DFT results

Within DFT-r2SCAN, FeIr7 in Fm-3m (at 20 GPa) (remark: not the ground state) is found to have a length of lattice vector a of 7.534 Å, a theoretical density of 21.77 g cm⁻³, a mean NN distance of 2.664 Å, a shortest center-to-vertex distance in the Ir coordination polyhedron of 2.664 Å, a largest Ir–ligand distance in the first coordination shell of 2.664 Å and a relative volume change of -5.000 %.
Holes in KHgAs in P63/mmc was studied in r²SCAN with spin–orbit coupling (remark: The undoped crystal's own electrons and holes change the coefficient by 10 μV/K or more up to 10²⁰ per cm³ at 300 K, up to 10²⁰ at 600 K and up to 10²⁰ at 900 K, and the second set's often at heavier doping and lower temperature too. Those values, of which some even have their sign reversed, hang on the gap, and on giving electrons and holes the same relaxation time. r2SCAN usually makes a gap too narrow), where its S at carrier concentration 1e+18 cm⁻³ and T = 300 K equals -69 μV K⁻¹, its S at carrier concentration 1e+20 cm⁻³ and T = 300 K equals 138 μV K⁻¹ and its S at carrier concentration 1e+21 cm⁻³ and T = 300 K equals 26 μV K⁻¹.
Within DFT-r2SCAN, RaSrTa2O7 in Immm is found to have a ⟨q_Bader⟩(Ra) of 1.68 e, a ⟨q_Bader⟩(Sr) of 1.64 e, a ⟨q_Bader⟩(Ta) of 3.01 e and a ⟨q_Bader⟩(O) of -1.33 e.
Zn incorporated on the Ga sublattice in ordered In0.5Ga0.25Al0.25Sb in P-4m2, #115 (1 of 4 replaced) was studied in DFT (LDA) (remark: doubtful: it includes the strain energy of another functional's geometry), where its substitutional energy equals 0.45 eV.
Holes in AgSn2TeS3 in R-3m, #166 was studied in r²SCAN with spin–orbit coupling (remark: The undoped crystal's own electrons and holes change the coefficient by 10 μV/K or more up to 10¹⁹ per cm³ at 300 K, up to 10²⁰ at 600 K and up to 10²¹ at 900 K, and the second set's often at heavier doping and lower temperature too. Those values, of which some even have their sign reversed, hang on the gap, and on giving electrons and holes the same relaxation time. r2SCAN usually makes a gap too narrow. HSE06 gives these bands a gap of 0.49 eV), where its S at carrier concentration 1e+18 cm⁻³ and T = 900 K equals -52 μV K⁻¹, its S at carrier concentration 1e+19 cm⁻³ and T = 900 K equals -45 μV K⁻¹, its S at carrier concentration 1e+20 cm⁻³ and T = 900 K equals 23 μV K⁻¹ and its S at carrier concentration 1e+21 cm⁻³ and T = 900 K equals 107 μV K⁻¹.
NbIrSi in F-43m, #216 (in the NbIrGe lattice) was studied in DFT-HSE06, where its theoretical lowest direct band-gap energy E_dir equals 1.779 eV, its GH equals 93.73 GPa, its Young's modulus (Voigt–Reuss–Hill average) equals 242.3 GPa, its C11 equals 291.6 GPa, its C12 equals 146.4 GPa and its C44 equals 111.2 GPa.
Within DFT-r2SCAN, Fe4Pt5Ni4 in P-1 is found to have a density of electronic states g(E) within roughly 0.4 eV on either side of the Fermi level of 0.652 states/eV per atom, a spin polarisation of the electronic states near the Fermi level of -57.52 % and a maximum local spin moment of 3.346 Bohr magnetons.
Within DFT-r2SCAN, Ba2Pd2Sn in C2/c is found to have a ⟨q_Bader⟩(Ba) of 1.17 e, a ⟨q_Bader⟩(Pd) of -0.92 e and a ⟨q_Bader⟩(Sn) of -0.49 e.